Task: estimate the GGA-PBEsol result for Ag2ZrTeO6 (space group R3).
Answer: calculated band gap 0.6 eV

Q: What does r2SCAN+rVV10 give for Th3BSe2 (space group C2/m)?
A: The minimum thorium–boron bond distance d_min is 2.72 angstrom and the minimum thorium–selenium bond distance d_min is 2.93 angstrom.

Task: estimate the r²SCAN result for Ca₅Ge₂Bi (space group I4/mcm).
Answer: interstitial electron count per f.u. 0.34

Task: estimate the r²SCAN result for MoRh₅Ga₄ (space group P4/mmm).
Answer: wavelength of the reflectance dip 400 nm and reflectance at the dip 49 %

Task: estimate the r²SCAN result for Sc6FeCu5 (space group Immm).
Answer: bulk resistivity times mean free path along the axis where the product is largest 15.9 ×10⁻¹⁶ Ω m²

Q: What does HSE06+D3 give for elemental nitrogen (space group P6₃/mmc)?
A: The wavenumber of the lowest-lying optical phonon at the Brillouin zone centre (negative if imaginary) is -38.78 cm^-1.

Task: estimate the r2SCAN+rVV10 result for La2FeSi (space group R3m).
Answer: electronic DOS at the Fermi energy 0.70 per eV per atom

Task: estimate the r²SCAN result for LuNb₃O₆ (space group P6₃/mcm).
Answer: V/N 13 Å^3/atom

Q: What does r²SCAN give for HfTi2CuN (space group P4/mmm)?
A: The formation energy per atom is -0.9 eV atom⁻¹.

Task: estimate the r²SCAN result for Ca₂Pt₇GaAs₃ (space group I4̄m2).
Answer: absorption cross section per particle volume (C_abs/V) for a small sphere immersed in water, 400 to 700 nm 17 μm²/μm³ and absorption cross section per particle volume (C_abs/V) for a small sphere immersed in water, 700 to 1350 nm 4.2 μm²/μm³

Q: What does r²SCAN give for Mo₃FePtN (space group P2₁3)?
A: The minimum molybdenum–nitrogen bond distance d_min is 2.11 angstrom and the minimum iron–platinum bond distance d_min is 2.52 angstrom.

Q: What does r2SCAN with HSE06's shift give for a-Si₀.₆₈P₀.₂K₀.₁₂O₁.₉₂ (remark: a learned potential made the glass)?
A: The calculated Tauc-plot optical bandgap is 7.288 eV and the index of refraction (n) for 633 nm light is 1.478.

Task: estimate the r2SCAN+rVV10 result for the 1L-InSe/Ti₃C₂Cl₂ interface.
Answer: unrelaxed work of adhesion 0.217 J m-2, vertical distance between the monolayer and the surface 3.419 angstrom, work function Φ of the contact 4.551 eV and vacuum level change (sheet-covered minus bare surface) 0.068 eV

Task: estimate the r²SCAN result for Hf₂MoCr₃ (space group R3̄m).
Answer: calculated E_g (with SOC) 0.00 eV

Task: estimate the Boltzmann equation in PET-MAD, on a structure that the potential relaxed and DFT didn't result for BaCdTe₂ (space group Pnma) (temperature: 300).
Answer: average phonon linewidth as a percentage of frequency at 300 K from a BTE calculation with a machine learning potential (MLP) 22.23 %

Q: What does HSE give for Tl₂Cd₂TeO₆ (space group C2/m)?
A: The net magnetization is 0.0 μB per atom.

Q: What does r2SCAN with HSE06 band edges give for the RuSb/gallium nitride (0001) interface (remark: this method failed its lab check)?
A: The electron injection barrier is 0.06 eV and the hole injection barrier is 3.09 eV.

Task: estimate the Boltzmann equation in r2SCAN+U result for nickel metasilicate (space group R3̄) (temperature: 300) (remark: without scattering by spins).
Answer: r2SCAN+U direction-averaged lattice thermal conductivity κ_L at 300 K 23.3 W/m-K, minimum over directions of the lattice thermal conductivity κ_l at 300 K from Boltzmann transport using r2SCAN with a Hubbard U correction 21.37 W/m-K and lattice thermal conductivity anisotropy κ_max/κ_min at 300 K (r2SCAN+U, BTE) 1.13

Q: What does r²SCAN give for rhombohedral KIO3 (space group R3m)?
A: The Fröhlich coupling constant α for electrons is 2.96, the electron polaron stabilization energy is 99 meV, the electron effective mass including polaronic renormalisation is 0.97 m_e, the Fröhlich electron-phonon coupling parameter for holes is 3.58, the hole polaron stabilization energy is 121 meV and the hole-polaron mass m_pol is 1.7 m_e.

Task: estimate the r2SCAN+rVV10 result for ordered Mg₀.₅Hg₀.₅Cl₂ (space group C2/m).
Answer: effective mass of holes in a direction inclined at 19° to [101̄] 1.4 m_e, m_h* along b 1.5 m_e and hole mass 23° off the bc-plane normal 4.3 m_e

Q: What does r²SCAN give for La4PdS7 (space group C2/m)?
A: The V/N is 25 Å^3/atom.

Task: estimate the r²SCAN result for an isolated Si solute atom in Ti₃VN₄ (space group Pm3̄m) (remark: it replaces Ti).
Answer: solution energy referenced to the solute chemical potential at saturation 2.08 eV and solute relaxation volume -3.1 Å³ per solute atom

Task: estimate the r²SCAN result for ScCu2Ga3 (space group Immm).
Answer: formation energy per atom -0.3 eV atom⁻¹

Task: estimate the r²SCAN result for BaCu₂Sb₂ (space group C2/m).
Answer: absorption cross section per particle volume (C_abs/V) for a small sphere immersed in water, 400 to 700 nm 16 μm²/μm³ and absorption cross section per particle volume (C_abs/V) for a small sphere immersed in water, 700 to 1350 nm 5.7 μm²/μm³

Q: What does HSE give for a C atom occupying an O site in a-O-La-Al (20 at.% La and 20 at.% Al, balance O) (arithmetic mean over sites) (remark: this method failed its lab check; a learned potential made the glass)?
A: The trap level E_t − E_v (2-/+) is 3.62 eV and the trap depth E_c − E_t (2-/+) is 1.65 eV.

Task: estimate the r²SCAN result for Tm₆Ni₂Pb (space group Immm) (remark: 4f moments left out).
Answer: net magnetization 0.0 μB per atom

Q: What does PBEsol+D3(BJ) give for SbF3 (space group Ama2)?
A: The calculated minimum direct band gap is 4.654 eV.

Q: What does r²SCAN give for 1T-hafnium(IV) telluride?
A: The energy required to separate the solid into free neutral atoms is 4.65 eV atom⁻¹.

Task: estimate the r²SCAN result for rhombohedral perovskite LaNiO₃.
Answer: mean Ni spin magnetic moment including the spin polarization it induces 1 μB

Task: estimate the r²SCAN result for Clᵢ migration in rutile tin(IV) oxide (space group P4₂/mnm) (1- charge state).
Answer: migration energy barrier along the [0 0 1] direction 0.20 eV and three-dimensional diffusion barrier (upper limit) 1.20 eV

Task: estimate the HSE12s result for a Tl atom occupying a Cs lattice site in Cs₂Hg₃I₈ (space group P1) (substitution level 1/4).
Answer: calculated largest spacing between adjacent energy levels near the Fermi level 2.747 eV and calculated electronic gap between occupied and empty levels 2.747 eV

Task: estimate the r2SCAN+U result for NiPt₂O₆ (space group P3̄1m) (evaluated at temperature T = 600 K).
Answer: median mean free path (MFP) of heat-conducting phonons 24 nm, median v_g of heat-carrying phonons 2.4 km s⁻¹ and median relaxation time τ of the heat carriers 9.5 ps